DFT results

Crystal, Space group, Case, Method, Result
Ta2Zr3, Fmmm, -, MACE-MPA-0 (machine-learned potential), lowest zone-center optical phonon frequency (negative if imaginary) -32.93 cm-1
TaV2N, C2/m, -, DFT (PBEsol), lowest zone-center optical phonon frequency (negative if imaginary) 170.8 cm-1; e-ph coupling constant 0.373; electron mean free path λ (300 K) 5.706 nm
Hf3Ru2Cu, P4/mmm, -, hybrid DFT (HSE06), lowest zone-center optical phonon frequency (negative if imaginary) 70.96 cm-1
Ga2Al2N3Sb, P3m1, at 5 GPa, hybrid DFT (HSE06), lowest zone-center optical phonon frequency (negative if imaginary) 22.27 cm-1